Calculated properties

crystal  space group  system  method  remark  result
Ti2FeCoSb2  R3m  -  r2SCAN  doubtful  density of states within about 0.4 eV of the Fermi energy 0.428 states/eV per atom; spin polarization ratio near the Fermi energy -67.37 %; max. atomic spin moment m_s 1.875 Bohr magnetons
beta-B2O3  Cmc21  -  r2SCAN  without LO-TO splitting  highest-frequency Γ mode without LO–TO splitting 1256 cm-1
RuAlNb  Pmma, no. 51  -  PET-OMAD-S (machine-learned potential)  -  frequency of the lowest Γ-point optical mode (negative values denote imaginary frequencies) 83.96 cm-1
NaZnSO4F  C2/c, no. 15  electrons  HSE06+SOC  -  absolute Seebeck coefficient S(T = 600 K) at doping level N = 1e+18 cm⁻³ -495 μV K⁻¹; absolute Seebeck coefficient S(T = 600 K) at doping level N = 1e+19 cm⁻³ -300 μV K⁻¹; absolute Seebeck coefficient S(T = 600 K) at doping level N = 1e+20 cm⁻³ -125 μV K⁻¹
hexagonal zirconium monoxide  -  electrons  HSE06+SOC  -  absolute Seebeck coefficient S(T = 600 K) at doping level N = 1e+18 cm⁻³ -23 μV K⁻¹; absolute Seebeck coefficient S(T = 600 K) at doping level N = 1e+19 cm⁻³ -33 μV K⁻¹; absolute Seebeck coefficient S(T = 600 K) at doping level N = 1e+20 cm⁻³ -49 μV K⁻¹
SnAg6F12  R-3, no. 148  -  r2SCAN  -  total DOS at the Fermi energy calculated with SOC 0.42 per eV per atom
Ga3Pd2Sr4  C2/m, no. 12  -  r2SCAN  -  volume per atom 27.5 A^3/atom
Ti3Zn2  I4/mmm  -  r2SCAN  -  spontaneous magnetization 0.097 T; spin polarization of the density of states at the Fermi level -14 %
TiHfAs  P4/nmm, no. 129  -  r2SCAN  -  total DOS at the Fermi energy calculated with SOC 0.49 per eV per atom
Sn2InLa6 (10-10)  P-62m, no. 189  t_film = 7.5 Å  PBEsol  -  surface energy σ 1.02 J/m2
In2AgNi2Cu3  R3m, no. 160  -  PBEsol  -  E_form 0.06 eV atom⁻¹
HfZr2RhAu2Al3  Amm2  -  r2SCAN  -  total DOS at the Fermi energy calculated with SOC 0.44 per eV per atom
Hg2AgHf5  P4_2/mcm, no. 132  -  r2SCAN  -  net magnetic moment μ 0.00 μ_B/atom
PdRhZrHf  F-43m, no. 216  -  r2SCAN  -  dip position in the reflection spectrum 460 nm; dip reflectivity R_dip 24 %
hexagonal NbN(10-10)/cubic BaZrO3(100)  -  -  r2SCAN+rVV10  -  minimum interfacial distance 2.16 Å; interface dipole Δ 1.69 eV
NaMnInBr4  P21/m  -  HSE06  -  maximum magnitude of the atomic-sphere moment μ(Mn) 4.40 Bohr magnetons